Simulation summary

r2SCAN run on K2Pb(CO3)2 in R-3m finished: cell volume V (hexagonal axes, 33 atoms) = 499.3 Å³
r2SCAN run on NbTeF2 in P4/mmm finished: cell volume V = 89.61 Å³, number of atoms in the cell = 4
r2SCAN run on VAl4 in C2/m finished: cell volume V = 1183 Å³, number of formula units Z = 16
r2SCAN run on Ti6Ir2In in C2/m finished: cell volume V (Z = 2) = 293.0 Å³
PBEsol run on post-perovskite CaSnO3 finished: cell volume V = 242.8 Å³, number of formula units Z = 4
PBE run on LiBe2GaS4 in Pc finished: cell volume V = 273.1 Å³, number of atoms in the cell = 16
MACE-MPA-0 (machine-learned potential) run on Na2Cu2HfTe4 in C2/m finished: cell volume V (Z = 2) = 467.5 Å³
r2SCAN+rVV10 run on NiHf2GeTe5 in R-3m finished: cell volume V (hexagonal axes, 54 atoms) = 1471 Å³
PBE run on LiAgO in P-42m finished: cell volume V = 180.0 Å³, number of atoms in the cell = 12
r2SCAN run on Cu3Se4 in Amm2 finished: cell volume V (14 atoms) = 288.7 Å³
PBE+U run on GdPt4Ge12 in Im-3 finished: cell volume V = 664.0 Å³, number of atoms in the cell = 34
PET-OMAD-S+D3(BJ) (machine-learned potential) run on Sn3S5Se in P3m1 finished: cell volume V (Z = 1) = 192.9 Å³
optB86b-vdW run on cubic Rb2S finished: cell volume V = 457.1 Å³, number of atoms in the cell = 12, volume per atom = 38.09 Å³
r2SCAN+rVV10 run on MnFe2B4 in Immm (remark: doubtful) finished: cell volume V (Z = 2) = 109.3 Å³
PET-OMat-S (machine-learned potential) run on ZrV3C4 in Pmmm finished: cell volume V = 80.33 Å³, number of atoms in the cell = 8
HSE06 run on TaB3 in C2/m finished: cell volume V (Z = 4) = 156.6 Å³
r2SCAN run on Co2Ge in Cmcm finished: cell volume V = 140.4 Å³, number of atoms in the cell = 12
PBE run on K in Im-3m finished: cell volume V = 146.2 Å³, number of atoms in the cell = 2, volume per atom = 73.08 Å³
PBEsol run on Pu2SOF2 in P-4m2 finished: cell volume V = 99.59 Å³, number of atoms in the cell = 6
r2SCAN+rVV10 run on MnSi2Bi in Cmcm finished: cell volume V (Z = 4) = 285.8 Å³
r2SCAN run on InTi4S8 in R-3m finished: cell volume V (hexagonal axes, 39 atoms) = 834.6 Å³, volume per atom = 21.40 Å³
PBEsol run on Th2AgSi3 in P-6m2 finished: cell volume V = 124.4 Å³, number of atoms in the cell = 6
HSE06 run on LuAlSi2 in P-3m1 finished: cell volume V = 151.1 Å³, number of atoms in the cell = 8
r2SCAN run on ScZrGa2Ge2 in Amm2 finished: cell volume V = 214.6 Å³, number of formula units Z = 2